Simulation summary

When F_Se in ScSe3Si (space group R-3) (at the chemical potential limit most favorable to the defect) is calculated with r²SCAN+rVV10 with HSE06 band edges, the formation energy with the Fermi level at midgap is 1.34 eV.
When HfZn3 (space group Pm-3m) is calculated with MACE-MPA-0 (machine-learned potential) (remark: without LO-TO splitting), the ω_max(Γ) is 163 cm^-1.
When Ta12O29 (space group C2/m) is calculated with DFT-r2SCAN, the first-neighbor distance r(Ta–O) is 1.77 Å.
When Cs2O7Pb2Ti2 (space group P-3m1) is calculated with DFT-r2SCAN, the E_above_hull is 0.0 meV per atom, the cohesive energy of the solid is 5.20 eV per atom, the ρ_calc is 5.32 g/cc and the formation energy with SOC is -2.379 eV per atom.
We ran r²SCAN shifted to the HSE06 gap+SOC on BrLaTl (space group P-3m1) and found that its refractive index in the long-wavelength limit is 3.54, its electronic dielectric constant is 12.6, its real refractive index (589 nm) is 3.60, its long-wavelength birefringence is 0.441, its birefringence at 589 nm is 0.323 and its direct absorption edge (α = 1 μm⁻¹) is 1.09 eV.
When BHfInIr6 (space group P4/nmm) is calculated with DFT-r2SCAN, the volume is 14.5 Å^3/atom.
We ran DFT-r2SCAN on AlPd2Pr (space group Pnma) and found that its unscreened free-carrier plasma energy ħω_p is 2.93 eV, its lowest bare plasma energy over all polarisations is 2.81 eV, its energy of the lowest-lying plasmon is 12.26 eV, its quasi-static Q_LSPR (−ε_1/ε_2) at 633 nm is 0.15, its opaque-surface solar absorptance α_sol is 41 % and its VLT (10 nm film) is 25 %.
When O6OsSrTe (space group P312) is calculated with DFT-r2SCAN, the m_n* parallel to the (001) plane is 3.5 m₀.